{"compound": "Ca6ZnIn", "space_group": "I4/mmm, #139", "method": "r²SCAN", "energy above the convex hull [meV atom⁻¹]": 44, "crystal binding energy relative to isolated atoms [eV atom⁻¹]": 2.26, "DOS(EF) [per eV per atom]": 0.65, "bare electronic specific heat coefficient γ [mJ/(mol K²)]": 12.24, "ρ_calc [g/cc]": 2.52}
{"compound": "K2AgMnBr6", "space_group": "P21/c, #14", "method": "r2SCAN+U+rVV10", "energy above the convex hull [meV atom⁻¹]": 16, "DOS(EF) [per eV per atom]": 0.17, "bare electronic specific heat coefficient γ [mJ/(mol K²)]": 4.0, "ρ_calc [g/cc]": 4.18}
{"compound": "BaNiGe3", "space_group": "Cmcm, #63", "method": "r²SCAN", "energy above the convex hull [meV atom⁻¹]": 43, "crystal binding energy relative to isolated atoms [eV atom⁻¹]": 4.11, "DOS(EF) [per eV per atom]": 0.42, "bare electronic specific heat coefficient γ [mJ/(mol K²)]": 4.90, "ρ_calc [g/cc]": 6.71}
{"compound": "Au7In2Ge2", "space_group": "C2/m", "method": "r²SCAN", "energy above the convex hull [meV atom⁻¹]": 47, "crystal binding energy relative to isolated atoms [eV atom⁻¹]": 3.38, "DOS(EF) [per eV per atom]": 0.30, "bare electronic specific heat coefficient γ [mJ/(mol K²)]": 7.7, "ρ_calc [g/cc]": 13.43, "formation energy with SOC [eV atom⁻¹]": -0.063}
{"compound": "Rh2Zn13", "space_group": "P-1", "method": "r²SCAN", "energy above the convex hull [meV atom⁻¹]": 46, "crystal binding energy relative to isolated atoms [eV atom⁻¹]": 2.20, "DOS(EF) [per eV per atom]": 0.28, "bare electronic specific heat coefficient γ [mJ/(mol K²)]": 9.8, "ρ_calc [g/cc]": 8.29}
{"compound": "La3MgAg2", "space_group": "P4/mmm, #123", "method": "r²SCAN", "energy above the convex hull [meV atom⁻¹]": 17, "crystal binding energy relative to isolated atoms [eV atom⁻¹]": 3.42, "DOS(EF) [per eV per atom]": 0.81, "bare electronic specific heat coefficient γ [mJ/(mol K²)]": 11.40, "ρ_calc [g/cc]": 6.27}
{"compound": "Y2Pd3Ag2", "space_group": "C2/m", "method": "r²SCAN", "energy above the convex hull [meV atom⁻¹]": 59, "crystal binding energy relative to isolated atoms [eV atom⁻¹]": 4.38, "DOS(EF) [per eV per atom]": 0.47, "bare electronic specific heat coefficient γ [mJ/(mol K²)]": 7.84, "ρ_calc [g/cc]": 8.60}
{"compound": "BaNiCuSi", "space_group": "P-6m2, #187", "method": "r²SCAN", "energy above the convex hull [meV atom⁻¹]": 38, "crystal binding energy relative to isolated atoms [eV atom⁻¹]": 4.18, "DOS(EF) [per eV per atom]": 0.54, "bare electronic specific heat coefficient γ [mJ/(mol K²)]": 5.12, "ρ_calc [g/cc]": 5.84}
{"compound": "Ca3Cu4Si4", "space_group": "Immm", "method": "r²SCAN", "energy above the convex hull [meV atom⁻¹]": 6, "crystal binding energy relative to isolated atoms [eV atom⁻¹]": 4.12, "DOS(EF) [per eV per atom]": 0.38, "bare electronic specific heat coefficient γ [mJ/(mol K²)]": 10.0, "ρ_calc [g/cc]": 4.06}
{"compound": "Rh2NiGa", "space_group": "Fm-3m, #225", "method": "r²SCAN", "energy above the convex hull [meV atom⁻¹]": 0.0, "crystal binding energy relative to isolated atoms [eV atom⁻¹]": 5.00, "DOS(EF) [per eV per atom]": 0.84, "bare electronic specific heat coefficient γ [mJ/(mol K²)]": 7.88, "ρ_calc [g/cc]": 10.68}
{"compound": "Hf4V2Al3C3", "space_group": "C2/c, #15", "method": "r²SCAN", "energy above the convex hull [meV atom⁻¹]": 80, "crystal binding energy relative to isolated atoms [eV atom⁻¹]": 6.38, "DOS(EF) [per eV per atom]": 0.34, "bare electronic specific heat coefficient γ [mJ/(mol K²)]": 9.7, "ρ_calc [g/cc]": 8.75, "formation energy with SOC [eV atom⁻¹]": -0.678}
{"compound": "pyrite-type osmium diselenide (OsSe2)", "method": "r²SCAN", "energy above the convex hull [meV atom⁻¹]": 0.0, "crystal binding energy relative to isolated atoms [eV atom⁻¹]": 4.66, "DOS(EF) [per eV per atom]": 0.017, "bare electronic specific heat coefficient γ [mJ/(mol K²)]": 0.12, "ρ_calc [g/cc]": 10.84, "formation energy with SOC [eV atom⁻¹]": -0.256, "lab value": "cohesive energy 4.42 eV per atom (heats of formation), formation enthalpy -120.1 kJ/mol (cubic, 298 K)"}
{"compound": "Sr2AuZn4Al3", "space_group": "P-4m2", "method": "r²SCAN", "energy above the convex hull [meV atom⁻¹]": 83, "crystal binding energy relative to isolated atoms [eV atom⁻¹]": 2.69, "DOS(EF) [per eV per atom]": 0.51, "bare electronic specific heat coefficient γ [mJ/(mol K²)]": 11.9, "ρ_calc [g/cc]": 5.70, "formation energy with SOC [eV atom⁻¹]": -0.330}
{"compound": "PtCu2Sn8", "space_group": "C2/m", "method": "r²SCAN", "energy above the convex hull [meV atom⁻¹]": 123, "crystal binding energy relative to isolated atoms [eV atom⁻¹]": 3.59, "DOS(EF) [per eV per atom]": 0.31, "bare electronic specific heat coefficient γ [mJ/(mol K²)]": 7.9, "ρ_calc [g/cc]": 7.91, "formation energy with SOC [eV atom⁻¹]": 0.010}
{"compound": "YNi5Si2", "space_group": "Immm, #71", "method": "r²SCAN", "energy above the convex hull [meV atom⁻¹]": 34, "crystal binding energy relative to isolated atoms [eV atom⁻¹]": 5.18, "DOS(EF) [per eV per atom]": 0.48, "bare electronic specific heat coefficient γ [mJ/(mol K²)]": 9.12, "ρ_calc [g/cc]": 6.95}
{"compound": "Ti2IrAu", "space_group": "P4/mmm, #123", "method": "r²SCAN", "energy above the convex hull [meV atom⁻¹]": 32, "crystal binding energy relative to isolated atoms [eV atom⁻¹]": 5.66, "DOS(EF) [per eV per atom]": 0.85, "bare electronic specific heat coefficient γ [mJ/(mol K²)]": 8.04, "ρ_calc [g/cc]": 12.67, "formation energy with SOC [eV atom⁻¹]": -0.700}
{"compound": "TlBi2UO8", "space_group": "Cmmm, #65", "method": "r²SCAN", "energy above the convex hull [meV atom⁻¹]": 87, "crystal binding energy relative to isolated atoms [eV atom⁻¹]": 4.65, "DOS(EF) [per eV per atom]": 0.18, "bare electronic specific heat coefficient γ [mJ/(mol K²)]": 5.2, "ρ_calc [g/cc]": 8.89, "formation energy with SOC [eV atom⁻¹]": -1.676}
{"compound": "LaPdGe2Si", "space_group": "I4mm, #107", "method": "r²SCAN", "energy above the convex hull [meV atom⁻¹]": 23, "crystal binding energy relative to isolated atoms [eV atom⁻¹]": 4.80, "DOS(EF) [per eV per atom]": 0.24, "bare electronic specific heat coefficient γ [mJ/(mol K²)]": 2.80, "ρ_calc [g/cc]": 7.10}
{"compound": "Ba6Se3I2", "space_group": "C2/m", "method": "r2SCAN+rVV10", "energy above the convex hull [meV atom⁻¹]": 37, "crystal binding energy relative to isolated atoms [eV atom⁻¹]": 4.08, "DOS(EF) [per eV per atom]": 0.51, "bare electronic specific heat coefficient γ [mJ/(mol K²)]": 13.2, "ρ_calc [g/cc]": 4.77, "formation energy with SOC [eV atom⁻¹]": -1.863}
{"compound": "TaRu2Pd", "space_group": "P4/mmm, #123", "method": "r²SCAN", "energy above the convex hull [meV atom⁻¹]": 51, "crystal binding energy relative to isolated atoms [eV atom⁻¹]": 6.45, "DOS(EF) [per eV per atom]": 0.70, "bare electronic specific heat coefficient γ [mJ/(mol K²)]": 6.56, "ρ_calc [g/cc]": 13.88, "formation energy with SOC [eV atom⁻¹]": -0.290}
{"compound": "ordered ScPdGa0.5Al1.5", "space_group": "Cm, #8", "method": "r²SCAN", "energy above the convex hull [meV atom⁻¹]": 18, "crystal binding energy relative to isolated atoms [eV atom⁻¹]": 4.54, "DOS(EF) [per eV per atom]": 0.42, "bare electronic specific heat coefficient γ [mJ/(mol K²)]": 3.92, "ρ_calc [g/cc]": 5.50}
{"compound": "Fr2KU2Si4O14", "space_group": "Cmmm", "method": "r2SCAN+U", "energy above the convex hull [meV atom⁻¹]": 0.0, "DOS(EF) [per eV per atom]": 0.05, "bare electronic specific heat coefficient γ [mJ/(mol K²)]": 2.8, "ρ_calc [g/cc]": 5.62, "N(EF) including spin-orbit coupling [per eV per atom]": 0.06}
{"compound": "Mg3Pd3Al", "space_group": "R-3m", "method": "r²SCAN", "energy above the convex hull [meV atom⁻¹]": 78, "crystal binding energy relative to isolated atoms [eV atom⁻¹]": 3.65, "DOS(EF) [per eV per atom]": 0.43, "bare electronic specific heat coefficient γ [mJ/(mol K²)]": 7.14, "ρ_calc [g/cc]": 5.81}
{"compound": "Cu12AuGa3", "space_group": "P4/mmm, #123", "method": "r²SCAN", "energy above the convex hull [meV atom⁻¹]": 10, "crystal binding energy relative to isolated atoms [eV atom⁻¹]": 3.75, "DOS(EF) [per eV per atom]": 0.27, "bare electronic specific heat coefficient γ [mJ/(mol K²)]": 10.4, "ρ_calc [g/cc]": 9.80, "formation energy with SOC [eV atom⁻¹]": -0.082}